First-principles data

compound, symmetry, functional, remark, result
Ac3SnS3, C2, r2SCAN+rVV10, -, total spin moment 0.00 μB per formula unit
GdAu2Si2, P4/nmm, r2SCAN, another spin order may be lower, total spin moment 7.07 μB per formula unit
YRhGa3Ge, I4/mmm, r2SCAN, -, net magnetic moment 0.00 μB/formula unit
La4BrCl5, Cm, HSEsol, -, magnetic moment per formula unit 0.00 μB